* Hf2VPtSi4 [Pm, monoclinic]: r2SCAN unit cell volume (8 atoms) 127.5 Å³
* Mg2Rh3As [R-3m]: r2SCAN unit cell volume (hexagonal axes) 283.9 Å³, number of formula units Z 3, volume per atom 15.77 Å³
* SrHCl [P4/nmm, tetragonal]: r2SCAN+rVV10 cell volume (6 atoms) 115.4 Å³
* In [Fm-3m, cubic]: PBE volume of the unit cell (4 atoms) 110.6 Å³, volume per atom 27.65 Å³
* KBaFeWO5F [C2, monoclinic]: r2SCAN+U unit-cell volume 271.2 Å³, number of atoms in the cell 20
* Sr3TiSiO7 [I4mm, tetragonal]: PBEsol conventional cell volume (Z = 2) 285.9 Å³
* Na2Al2SiPb [P4mm, tetragonal]: PET-OMat-S (machine-learned potential) unit-cell volume 143.8 Å³, number of atoms in the cell 6
* chalcopyrite AgInSe2: PBE unit cell volume (16 atoms) 463.2 Å³, volume per atom 28.95 Å³
* Ta3Cu [Pm-3n, cubic]: EAM (force field) cell volume V (8 atoms) 135.3 Å³, volume per atom 16.91 Å³
* La3Cu4Ga4 [I-43m, cubic]: PET-OMat-S (machine-learned potential) unit cell volume (22 atoms) 448.4 Å³, volume per atom 20.38 Å³
* InGaMgO4 [R3m, rhombohedral]: PET-OMat-S (machine-learned potential) volume of the conventional unit cell (hexagonal axes) 254.0 Å³, number of formula units Z 3
* ZnBe3Se4 [I-42m]: r2SCAN volume of the unit cell (Z = 2) 296.0 Å³
* Ca2La2Zn [Cmcm, orthorhombic]: SevenNet-0 (machine-learned potential) cell volume (Z = 4) 680.0 Å³
* Sn2CGe [P63mc, hexagonal]: LDA cell volume (Z = 2) 166.2 Å³
* Ag3Al5 [Cm, monoclinic]: EAM (force field) unit cell volume (Z = 2) 266.7 Å³
* EuCdGeSe4 [Ama2, orthorhombic]: PBEsol unit cell volume (Z = 4) 728.6 Å³
* YAlO3 [Imma, orthorhombic]: vdW-DF3-opt1 cell volume 202.9 Å³, number of atoms in the cell 20
* C1b MnPtSb: r2SCAN unit cell volume (12 atoms) 239.8 Å³
* La4Ga2Si3Ge3 [C2]: HSE06 unit cell volume 546.3 Å³, number of formula units Z 2
* Cd2Au3Si [R-3m, rhombohedral]: SevenNet-0 (machine-learned potential) (remark: doubtful: it relaxed to a cell whose proportions differ from the given one's by over 8%) volume of the unit cell (hexagonal axes, Z = 3) 349.7 Å³, volume per atom 19.43 Å³
* LiMg2 [P-6m2, hexagonal]: MEAM (force field) unit cell volume 130.3 Å³, number of atoms in the cell 6, volume per atom 21.71 Å³
* GaNbF6 [P312, trigonal]: r2SCAN volume of the unit cell 141.3 Å³, number of atoms in the cell 8
* Sc2TiIn3 [P4/mmm, tetragonal]: N12 (remark: doubtful) volume of the unit cell 123.3 Å³, number of formula units Z 1, volume per atom 20.54 Å³
* PdAu [P-6m2, hexagonal]: LDA volume of the unit cell (2 atoms) 30.90 Å³, volume per atom 15.45 Å³